r2SCAN+rVV10 gives Pnma YF3(010) on Fm-3m Cu(110) (remark: this method missed its lab check) a clamped-ion relative permittivity of the film in the thickness direction of 2.59.
r2SCAN+rVV10 predicts that I41/amd ZrSiO4(110) on Fm-3m TiC(100) (remark: this method missed its lab check) has a clamped-ion relative permittivity of the film in the thickness direction of 3.83.
r2SCAN+rVV10 predicts that tungsten carbide (11-20) [P-6m2] covered by zirconia (100) [P4_2/nmc] (distorted by relaxation) (remark: this method missed its lab check) has a clamped-ion relative permittivity of the film in the thickness direction of 5.26.
r2SCAN+rVV10 gives tungsten mononitride (10-10) [P-6m2] covered by lanthanum oxyfluoride (001) [P4/nmm] (remark: this method missed its lab check) a clamped-ion relative permittivity of the film in the thickness direction of 3.15.